Computed values

PdPtNi2GeSi (P4mm) by HSE -> cell volume 77.58 Å³, number of atoms in the cell 6
monoclinic TaNb5Sb6 (Cm) by LDA -> cell volume (Z = 2) 489.7 Å³
Ruddlesden–Popper NaPrTiO4 by PET-OMat-S (machine-learned potential) -> cell volume (14 atoms) 187.0 Å³
LaMnFeSi2 (I-4m2) by HSE03 -> cell volume 186.6 Å³, number of atoms in the cell 10
K2NiF4-type dibarium stannate by r²SCAN -> cell volume (Z = 2) 230.6 Å³, volume per atom 16.47 Å³
tetragonal Sr2CaGaN3 (P4/mmm) by GGA-PBEsol -> cell volume 125.3 Å³, number of atoms in the cell 7, volume per atom 17.90 Å³
orthorhombic ZrTaNi4Si4 (Cmmm) by HSE -> cell volume 260.5 Å³, number of atoms in the cell 20
rhombohedral CdZnNI (R3m) by GGA-PBE -> cell volume (hexagonal axes) 237.2 Å³, number of formula units Z 3, volume per atom 19.76 Å³